Simulation summary

Ba2PdHfO6 (Fm-3m); r²SCAN+SOC (remark: The undoped crystal's own electrons and holes change the coefficient by 10 μV/K or more up to 10¹⁸ per cm³ at 900 K, and the second set's often at heavier doping and lower temperature too. Those values hang on the gap, and on giving electrons and holes the same relaxation time. r2SCAN usually makes a gap too narrow. HSE06 gives these bands a gap of 2.85 eV); undoped Seebeck coefficient (900 K): -700 μV/K
NbMoRh6 (P-6m2); DFT (r2SCAN) (remark: metallic, and in good metals electrons carry most of the heat); bulk over shear modulus: 1.99; longitudinal sound speed: 6.36 km/s; transverse sound speed: 3.49 km/s; mean sound speed: 3.89 km/s; Debye temperature: 478 K; minimum lattice thermal conductivity: 1.3 W/(m K)
P2S7 (P21/c), S-site Br, 4e (0.45, 0.1, 0.62); r²SCAN+rVV10 with HSE06 band edges; unpaired electrons (charge +1): 0.00; unpaired electrons (charge 0): 1; unpaired electrons (charge -1): 0.00
Ca3LaGa2 (Pmc21); DFT (r2SCAN); unscreened plasma energy of free electrons: 1.69 eV; least unscreened plasma energy over polarisations: 1.51 eV; lowest plasmon: 11.11 eV; plasmonic quality −ε1/ε2 at 633 nm: 0.33; sunlight absorbed by an opaque piece: 45 %; daylight through a 10 nm film: 32 %
Y3AlVS7 (P63); DFT (r2SCAN); electrons per atom (filled shells, Y 4d): 1.7; electrons per atom (filled shells, Al 3p): 1.6; electrons per atom (filled shells, V 3d): 3.8; band centre from the valence band top (filled shells, V 3d): -1.44 eV; electrons per atom (filled shells, S 3p): 4.8; band centre from the valence band top (filled shells, S 3p): -3.48 eV
RbCdAs (P4/nmm); SevenNet-0 (machine-learned potential); elastic constant C44: 7.87 GPa; Poisson's ratio (Hill average): 0.249; longitudinal speed of sound in a polycrystal: 2.097 km/s; transverse speed of sound in a polycrystal: 1.211 km/s; elastic Debye temperature: 126.9 K
Sr2V2O7 (C2/m), O-site F, Wyckoff 4i, at 0.37 0 0.71 in direct coordinates; hybrid DFT (HSE06); transition level above valence band (+1/0): 2.79 eV; transition level below conduction band (+1/0): 2.11 eV
ScGeNbO6 (P42nm); DFT (r2SCAN); field gradient Vzz (Sc): 2.81 ×10²¹ V/m²; field gradient's asymmetry (Sc): 0.20; quadrupole coupling size (Sc): 15.0 MHz; highest NQR line (Sc): 3.20 MHz; field gradient Vzz (Ge): 3.98 ×10²¹ V/m²; field gradient's asymmetry (Ge): 0.41
Cu2HfSe2S (P21/m); PET-MAD-S 1.6 (machine-learned potential); shear modulus (Hill average): 26.39 GPa; Young's modulus (Hill average): 67.18 GPa; highest zone-centre vibration of the computed cell: 372.0 cm⁻¹; energy of mixing from Cu2HfS3 and Cu2HfSe3 in the P21/m structure: -5.555 meV/atom; Poisson's ratio (Hill average): 0.273; longitudinal speed of sound in a polycrystal: 3.522 km/s
Ba2SnTeS6 (Pmn21); HSEsol (remark: doubtful: it includes the strain energy of another functional's geometry); energy of mixing from BaTeS3 and BaSnS3 in the Pnma structure: 53.55 meV/atom
cubic Y2O3 (Ia-3), Li on Y's site, site 8a at 0 0 0; r²SCAN with HSE06 band edges; transition level above valence band (+2/+1): 0.92 eV; transition level below conduction band (+2/+1): 4.73 eV; transition level above valence band (-1/-2): 1.62 eV; transition level below conduction band (-1/-2): 4.04 eV
LaNi3Ga (Imma); DFT (r2SCAN); width of hyperbolic range: 0.00 eV; mean interband ε2 from 800 to 2500 nm: 48
MgScGaO4 (Imma), Ga-site Si; r²SCAN with HSE06 band edges; transition level above valence band (+1/0): 4.73 eV; transition level below conduction band (+1/0): 0.04 eV
La3Mg3Pt2Cu (P-62m); PBEsol+SOC; phonon-limited resistivity at 300 K: 59.0 μΩ cm
VRuIr (Cmcm); DFT (r2SCAN); field gradient Vzz (V): 1.35 ×10²¹ V/m²; field gradient's asymmetry (V): 0.78; quadrupole coupling size (V): 1.70 MHz; highest NQR line (V): 0.341 MHz; field gradient Vzz (Ru): 1.93 ×10²¹ V/m²
K2Sn2Se5 (C2/c); r²SCAN+rVV10; band centre from the valence band top (filled shells, Se 4p): -1.74 eV
TlBeGaCl4 (P21/m); hybrid DFT (HSE06); calculated least direct gap: 3.99 eV; calculated band gap with spin-orbit coupling: 3.83 eV; calculated least direct gap with spin-orbit coupling: 3.91 eV
Rb2NaNiBr6 (R-3m); r²SCAN+U+rVV10; mean Bader basin volume (Rb): 29.4 Å³; mean Bader basin volume (Na): 8.6 Å³; mean Bader basin volume (Ni): 10.5 Å³; mean Bader basin volume (Br): 36.8 Å³
CaAg(010) deposited on hexagonal CdS(10-10); r²SCAN+rVV10 with HSE06 band edges (remark: this method failed a lab check: a barrier's change between two metals on one substrate); electron barrier: -0.26 eV; hole barrier: 2.45 eV
Cd24Be7CrSe32 (P-43m); r²SCAN+rVV10 (remark: the magnetic order is undecided); net moment: 0.06 μB/atom
Ba2CdWO6 (I4/m); DFT (r2SCAN); elastic constant C33: 214.9 GPa; elastic constant C44: 32.67 GPa; Poisson's ratio (Hill average): 0.345; longitudinal speed of sound in a polycrystal: 5.082 km/s; transverse speed of sound in a polycrystal: 2.470 km/s; elastic Debye temperature: 337.3 K
Ti2Ge3As (Amm2); DFT (r2SCAN); net moment: 0.00 μB/atom
MgO_x-layered amorphous SiO2/largely crystalline HfO2 stack; r²SCAN with HSE06's opening (remark: a learned potential made the glass); calculated slab gap: 4.882 eV
Ru2Cu2Zn3Cd (Fmmm), +2% (001) biaxial strain; DFT (PBEsol) (remark: without LO-TO splitting); top optical phonon: 282 cm-1
TiSnTe4 (P3m1); rVV10; lowest optical phonon at the zone centre (negative if imaginary): 15.02 cm⁻¹
C10H8N6 (P21/c); r²SCAN+rVV10; energy of formation: 0.09 eV/atom
Zr2Au6Zn (C2/m); DFT (r2SCAN); interband ε2 (0.5 eV): 51; interband ε2 (0.75 eV): 38; interband ε2 (1 eV): 30; interband ε2 (1.25 eV): 24; interband ε2 (1.5 eV): 21; interband ε2 (2 eV): 19
CuGaSnS4 (I-4); DFT (r2SCAN); bulk modulus: 45 GPa
Rb3NaNp3S8 (R-3m); r²SCAN+rVV10; electron mass (in the ab plane): 4.3 m_e; electron mass (along c): 44 m_e
SrCuB3As (I4/mmm); DFT (r2SCAN); net moment: 0.00 μB/atom
Mg3IrIn (P21/m); DFT (r2SCAN); elastic constant (C11): 84.1 GPa; elastic constant (C12): 64.9 GPa; elastic constant (C13): 57.8 GPa; elastic constant (C22): 154 GPa; elastic constant (C23): 53.1 GPa; elastic constant (C33): 111 GPa
BaAgInSn2(112) surface (I-4m2); r²SCAN+rVV10; work function: 3.98 eV